{"compound": "orthorhombic gallium iron oxide", "method": "r²SCAN+U shifted to the HSE06 gap", "refractive index along the a axis at 589 nm": 2.19, "index of refraction along b at a wavelength of 589 nm": 2.14, "n (E ∥ c, λ = 589 nm)": 2.13}
{"compound": "PaOSI", "space_group": "No. 160", "method": "r²SCAN+rVV10", "distance to the convex hull [meV per atom]": 13, "cohesion energy [eV atom⁻¹]": 5.89, "theoretical density [g/cm3]": 7.21, "E_form (SOC) [eV atom⁻¹]": -2.340}
{"compound": "Sr2Ca2As2O", "space_group": "I4/mmm", "method": "r²SCAN+rVV10", "percent change in lattice parameter a per 1% change in volume": 0.31, "percent expansion of the c axis for 1% volume expansion": 0.38}
{"compound": "V5GaAl2", "space_group": "I4/mmm", "method": "r2SCAN meta-GGA", "gallium electric field gradient (Vzz) [×10²¹ V/m²]": -0.96, "(Vxx − Vyy)/Vzz at the Ga site": 0.00, "size of the Ga NMR quadrupolar coupling CQ [MHz]": 3.99, "frequency of the uppermost Ga NQR line [MHz]": 1.99, "aluminum electric field gradient (Vzz) [×10²¹ V/m²]": -1.98, "(Vxx − Vyy)/Vzz at the Al site": 0.00}